Computed values

compound & space group & theory & bulk modulus [GPa] \\
\hline
KNaCdO2 & C2/c & DFT (r2SCAN) & 53 \\